Simulation summary

triclinic Ag2HgBr2I2 in P1 | HSE03+SOC | conventional cell volume 256.7 Å³ | number of atoms in the cell 7